## YCu₂ (Imma)
r²SCAN results
isotropic shear modulus: 18.5 GPa
isotropic Young's modulus: 51.7 GPa
isotropic Poisson's ratio: 0.401
elastic constant C11: 134 GPa
elastic constant C12: 65.1 GPa
elastic constant C13: 95.6 GPa

## monticellite (CaMgSiO4) (Pnma)
AM05 results
isotropic shear modulus: 55.6 GPa
isotropic Young's modulus: 141 GPa
isotropic Poisson's ratio: 0.271
elastic constant C11: 148 GPa
elastic constant C12: 72.3 GPa
elastic constant C13: 57.0 GPa
expt.: shear modulus 55.2 GPa (monticellite (olivine), single crystal, 298 K, isotropic average)